{"formula": "Sn3SiC4", "sg": "P-43m", "xc": "DFT (PBEsol)", "unit-cell volume [Å³]": 114.4, "number of atoms in the cell": 8, "volume per atom [Å³]": 14.31}
{"formula": "orthorhombic NbRu4Al3", "sg": "#47", "xc": "SCAN", "unit-cell volume (Z = 1) [Å³]": 110.2}
{"formula": "HfSH2", "sg": "R-3m", "xc": "SCAN+rVV10", "unit cell volume (hexagonal axes, 24 atoms) [Å³]": 281.1}
{"formula": "Al2O3", "sg": "Pbcn", "xc": "r2SCAN meta-GGA", "unit-cell volume (20 atoms) [Å³]": 166.0}
{"formula": "trigonal Co2AlSi2", "sg": "#164", "xc": "DFT (PBEsol)", "unit-cell volume [Å³]": 60.21, "number of formula units Z": 1}
{"formula": "monoclinic Ga2Te2S3", "sg": "#12", "xc": "rVV10", "unit cell volume (Z = 2) [Å³]": 370.3}
{"formula": "tetragonal RhAl2", "sg": "#139", "xc": "SCAN", "volume of the unit cell (Z = 2) [Å³]": 82.70}
{"formula": "tetragonal Sn3C2Ge", "sg": "#119", "xc": "PET-OMAD-S (machine-learned potential)", "volume of the conventional unit cell [Å³]": 234.1, "number of formula units Z": 2}
{"formula": "rhombohedral Mn2O3", "sg": "#148", "xc": "HSE06 hybrid DFT", "volume of the unit cell (hexagonal axes, 30 atoms) [Å³]": 305.1}
{"formula": "α-Ti3C2Si", "xc": "r2SCAN meta-GGA", "volume of the conventional unit cell [Å³]": 144.1, "number of atoms in the cell": 12, "volume per atom [Å³]": 12.01}
{"formula": "tetragonal Hf2GeAs3", "sg": "#115", "xc": "vdW-DF3-opt1", "conventional cell volume [Å³]": 110.4, "number of atoms in the cell": 6}
{"formula": "orthorhombic Rh2PtCu2Al3", "sg": "#35", "xc": "HSE06 hybrid DFT", "unit-cell volume (16 atoms) [Å³]": 215.8, "volume per atom [Å³]": 13.49}
{"formula": "tetragonal ZrSiO4", "sg": "#115", "xc": "DFT (PBEsol)", "volume of the unit cell (6 atoms) [Å³]": 60.08, "volume per atom [Å³]": 10.01}
{"formula": "In5Al3PSb7", "sg": "Pmm2", "xc": "DFT (PBEsol)", "unit cell volume [Å³]": 499.8, "number of formula units Z": 1}
{"formula": "La3AlCl3", "sg": "Pm-3m", "xc": "r²SCAN+rVV10", "conventional cell volume [Å³]": 214.1, "number of formula units Z": 1}
{"formula": "hexagonal ScHf", "sg": "#187", "xc": "r2SCAN meta-GGA", "volume of the unit cell (2 atoms) [Å³]": 46.38}
{"formula": "Ga7P2Bi4Sb", "sg": "R3m", "xc": "r2SCAN meta-GGA", "cell volume V (hexagonal axes, Z = 3) [Å³]": 1176}
{"formula": "monoclinic SrLu2HfO6", "sg": "#4", "xc": "r2SCAN meta-GGA", "conventional cell volume [Å³]": 270.8, "number of formula units Z": 2}
{"formula": "monoclinic SnGeSTe", "sg": "#8", "xc": "PET-MAD-S 1.6 (machine-learned potential)", "unit-cell volume [Å³]": 221.7, "number of atoms in the cell": 8}
{"formula": "rhombohedral InSiSe3", "sg": "#148", "xc": "r²SCAN+rVV10", "unit cell volume (hexagonal axes, 30 atoms) [Å³]": 750.0}
{"formula": "tetragonal Sr2Hg2Nb3O10", "sg": "#139", "xc": "r²SCAN+rVV10", "unit-cell volume (Z = 2) [Å³]": 507.3, "volume per atom [Å³]": 14.92}
{"formula": "orthorhombic Be2CdS2Se", "sg": "#36", "xc": "PET-OMat-S (machine-learned potential)", "unit cell volume [Å³]": 444.3, "number of formula units Z": 4}
{"formula": "Pd2In3Bi", "sg": "Fmm2", "xc": "DFT (PBEsol)", "conventional cell volume [Å³]": 498.5, "number of formula units Z": 4}
{"formula": "Fe10InSn", "sg": "C2/m", "xc": "r2SCAN meta-GGA", "cell volume [Å³]": 317.2, "number of atoms in the cell": 24}